At the r2SCAN level, orthorhombic InAl4P3As2 (Imm2, orthorhombic) (-3.6% equibiaxial strain in (001)) shows a strain-induced change in total energy of 23.72 meV atom⁻¹ and a mean biaxial stress (tension positive) of -4.898 GPa.
According to HSEsol, hexagonal K5Cu3Hf4O12 (P-62m, hexagonal) has a formation energy per atom of -2.5 eV per atom.